Calculated properties

Q: What does DFT-r2SCAN give for La2CuAl6Si4 [R-3m] (remark: metallic, and in good metals electrons carry most of the heat)?
A: The bulk over shear modulus is 1.58, the longitudinal sound speed is 6.35 km/s, the transverse sound speed is 3.72 km/s, the mean sound speed is 4.13 km/s, the Debye temperature is 450 K and the minimum lattice thermal conductivity is 1.0 W/(m K).

Task: estimate the r2SCAN+rVV10 result for tin disulfide (SnS2) [R-3m].
Answer: bulk over shear modulus 1.56, longitudinal sound speed 3.87 km/s, transverse sound speed 2.27 km/s, mean sound speed 2.52 km/s, Debye temperature 263 K and minimum lattice thermal conductivity 0.58 W/(m K)

Q: What does DFT-r2SCAN give for Ca2Ni4Ge3Si [P-4m2] (remark: metallic, and in good metals electrons carry most of the heat)?
A: The bulk over shear modulus is 2.35, the longitudinal sound speed is 5.39 km/s, the transverse sound speed is 2.81 km/s, the mean sound speed is 3.14 km/s, the Debye temperature is 373 K and the minimum lattice thermal conductivity is 0.97 W/(m K).

Task: estimate the DFT-r2SCAN result for Fe5NiAl6 [Cmmm] (remark: metallic, and in good metals electrons carry most of the heat).
Answer: bulk over shear modulus 1.95, longitudinal sound speed 6.50 km/s, transverse sound speed 3.59 km/s, mean sound speed 4.00 km/s, Debye temperature 512 K and minimum lattice thermal conductivity 1.4 W/(m K)

Task: estimate the DFT-r2SCAN result for Ti4CoBi2 [I4/mcm] (remark: metallic, and in good metals electrons carry most of the heat).
Answer: bulk over shear modulus 1.57, longitudinal sound speed 4.42 km/s, transverse sound speed 2.60 km/s, mean sound speed 2.88 km/s, Debye temperature 319 K and minimum lattice thermal conductivity 0.74 W/(m K)

Task: estimate the DFT-r2SCAN result for La4Mg3Ni2 [P2/m] (remark: metallic, and in good metals electrons carry most of the heat).
Answer: bulk over shear modulus 2.70, longitudinal sound speed 3.30 km/s, transverse sound speed 1.64 km/s, mean sound speed 1.84 km/s, Debye temperature 183 K and minimum lattice thermal conductivity 0.41 W/(m K)

Q: What does DFT-r2SCAN give for SrPdIn [P-62m] (remark: metallic, and in good metals electrons carry most of the heat)?
A: The bulk over shear modulus is 2.99, the longitudinal sound speed is 3.49 km/s, the transverse sound speed is 1.68 km/s, the mean sound speed is 1.89 km/s, the Debye temperature is 193 K and the minimum lattice thermal conductivity is 0.45 W/(m K).

Q: What does r2SCAN+U give for Mn3O4F2 [P-1]?
A: The bulk over shear modulus is 2.21, the longitudinal sound speed is 7.91 km/s, the transverse sound speed is 4.20 km/s, the mean sound speed is 4.70 km/s, the Debye temperature is 644 K and the minimum lattice thermal conductivity is 1.9 W/(m K).